Computed values

La3YMg4 (P4/mmm) by r²SCAN => partial DOS of La 5d states at EF per eV and La atom 1.30, partial DOS of La 4f states at EF per eV and La atom 0.11, partial DOS of Y 4d states at EF per eV and Y atom 1.24
NpAm4O10 (I4/mmm) by r²SCAN => partial DOS of Np 6d states at EF per eV and Np atom 0.026, partial DOS of Np 5f states at EF per eV and Np atom 0.94, partial DOS of Am 6d states at EF per eV and Am atom 0.039, partial DOS of Am 5f states at EF per eV and Am atom 1.43, partial DOS of O 2p states at EF per eV and O atom 0.22
Ba₃Au₂Sn₂ (C2/m) by r²SCAN => partial DOS of Ba 5d states at EF per eV and Ba atom 0.49, partial DOS of Au 5d states at EF per eV and Au atom 0.062, partial DOS of Sn 5s states at EF per eV and Sn atom 0.021, partial DOS of Sn 5p states at EF per eV and Sn atom 0.82
Fe4RhPd (F-43m) by r²SCAN => partial DOS of Fe 3d states at EF per eV and Fe atom 0.44, partial DOS of Rh 4d states at EF per eV and Rh atom 0.43, partial DOS of Pd 4d states at EF per eV and Pd atom 0.19
Ti₂₇CuP₁₆ (Cm) by r²SCAN => partial DOS of Ti 3d states at EF per eV and Ti atom 0.89, partial DOS of Cu 3d states at EF per eV and Cu atom 0.12, partial DOS of P 3p states at EF per eV and P atom 0.062
Sc₁₁Ir₄In₉ (Cmmm) by r²SCAN => partial DOS of Sc 3d states at EF per eV and Sc atom 0.60, partial DOS of Ir 5d states at EF per eV and Ir atom 0.24, partial DOS of In 5s states at EF per eV and In atom 0.018, partial DOS of In 5p states at EF per eV and In atom 0.26
Rh₈Pt₂Al (C2/m) by r²SCAN => partial DOS of Rh 4d states at EF per eV and Rh atom 1.25, partial DOS of Pt 5d states at EF per eV and Pt atom 0.90, partial DOS of Al 3p states at EF per eV and Al atom 0.12
RbHgTe (Imm2) by r²SCAN+rVV10 => partial DOS of Hg 5d states at EF per eV and Hg atom 0.001, partial DOS of Te 5s states at EF per eV and Te atom 0.001, partial DOS of Te 5p states at EF per eV and Te atom 0.034
TaNiB₂ (Pnma) by r²SCAN => partial DOS of Ta 5d states at EF per eV and Ta atom 0.28, partial DOS of Ni 3d states at EF per eV and Ni atom 0.36, partial DOS of B 2p states at EF per eV and B atom 0.080
ZrFeAs₂ (P4/nmm) by r²SCAN => partial DOS of Zr 4d states at EF per eV and Zr atom 0.72, partial DOS of Fe 3d states at EF per eV and Fe atom 0.67, partial DOS of As 4s states at EF per eV and As atom 0.023, partial DOS of As 4p states at EF per eV and As atom 0.12
Ti₂Fe₂IrPtAl₂ (P-4m2) by r²SCAN => partial DOS of Ti 3d states at EF per eV and Ti atom 0.21, partial DOS of Fe 3d states at EF per eV and Fe atom 0.38, partial DOS of Ir 5d states at EF per eV and Ir atom 0.13, partial DOS of Pt 5d states at EF per eV and Pt atom 0.11, partial DOS of Al 3p states at EF per eV and Al atom 0.10
AgPtO₃ (R-3) by r²SCAN => partial DOS of Ag 4d states at EF per eV and Ag atom 0.57, partial DOS of Pt 5d states at EF per eV and Pt atom 0.59, partial DOS of O 2p states at EF per eV and O atom 0.43